Simulation summary

Formula  Space group  System  Functional  Remark  Result
B2CS  I-42d  N-for-S substitution, in the growth that favours it most  r²SCAN with HSE06 band edges  -  defect formation energy at the valence band maximum (q = 0) 2.59 eV; defect formation energy at the valence band maximum (q = -1) 2.66 eV
CdZn2S3  Cc  N-for-S substitution, site 4a at 0.11 0.42 0.37, in the growth that favours it most  r²SCAN with HSE06 band edges  further charges may be stable  defect formation energy at the valence band maximum (q = +2) 2.99 eV; defect formation energy at the valence band maximum (q = +1) 3.13 eV; defect formation energy at the valence band maximum (q = 0) 3.17 eV; defect formation energy at the valence band maximum (q = -1) 3.73 eV
BaIn2O4  P21/m  Ba vacancy, in the growth that favours it most  r²SCAN with HSE06 band edges  -  defect formation energy at the valence band maximum (q = +3) 3.48 eV; defect formation energy at the valence band maximum (q = +1) 3.58 eV; defect formation energy at the valence band maximum (q = -1) 4.84 eV; defect formation energy at the valence band maximum (q = -2) 5.96 eV
Cu2MgSiS4  Pmn21  F on S's site, site 2a at 0 0.36 0.89, in the growth that favours it most  r²SCAN with HSE06 band edges  -  defect formation energy at the valence band maximum (q = +1) 0.82 eV; defect formation energy at the valence band maximum (q = 0) 3.00 eV; defect formation energy at the valence band maximum (q = -1) 4.25 eV
ZrS3  Cmcm  N-for-S substitution, site 8g at 0.2 0.91 0.25, in the growth that favours it most  r²SCAN+rVV10 with HSE06 band edges  -  defect formation energy at the valence band maximum (q = +1) 2.42 eV; defect formation energy at the valence band maximum (q = 0) 2.56 eV; defect formation energy at the valence band maximum (q = -1) 3.65 eV
Mg2GeS4  Pnma  antisite Ge on the Mg sublattice, site 4a at 0 0 0, in the growth that favours it most  r²SCAN with HSE06 band edges  further charges may be stable  defect formation energy at the valence band maximum (q = +2) -1.76 eV; defect formation energy at the valence band maximum (q = +1) -0.76 eV; defect formation energy at the valence band maximum (q = 0) 0.61 eV
DyPtSb  F-43m  Se on Sb's site, in the growth that favours it most  r²SCAN with HSE06 band edges  -  defect formation energy at the valence band maximum (q = +1) 1.29 eV; defect formation energy at the valence band maximum (q = 0) 2.06 eV
LaSbS2Br2  P21/c  Sn-for-Sb substitution, site 4e at 0.23 0.66 0.95, in the growth that favours it most  r²SCAN+rVV10 with HSE06 band edges  further charges may be stable  defect formation energy at the valence band maximum (q = +1) -0.14 eV; defect formation energy at the valence band maximum (q = -1) 1.78 eV
CdP2  Pna21  Ge-for-P substitution, site 4a at 0.12 0.44 0.35, in the growth that favours it most  r²SCAN with HSE06 band edges  -  defect formation energy at the valence band maximum (q = +1) 0.99 eV; defect formation energy at the valence band maximum (q = 0) 1.08 eV; defect formation energy at the valence band maximum (q = -1) 1.80 eV
CuGeAsS  R3m  N-for-S substitution, in the growth that favours it most  r²SCAN with HSE06 band edges  -  defect formation energy at the valence band maximum (q = 0) 2.53 eV; defect formation energy at the valence band maximum (q = -1) 2.60 eV
Sr2PO3N  Pnma  N vacancy, in the growth that favours it most  r²SCAN with HSE06 band edges  -  defect formation energy at the valence band maximum (q = +2) -1.95 eV; defect formation energy at the valence band maximum (q = +1) -1.53 eV; defect formation energy at the valence band maximum (q = 0) 2.57 eV; defect formation energy at the valence band maximum (q = -1) 7.26 eV
CaAgBi  P63mc  Ag vacancy, in the growth that favours it most  r²SCAN+rVV10 with HSE06 band edges  Its formation energy is below zero at every Fermi level, so either the crystal takes up this defect in bulk, or a competing phase that would limit it isn't listed  defect formation energy at the valence band maximum (q = 0) -0.38 eV; defect formation energy at the valence band maximum (q = -1) -0.38 eV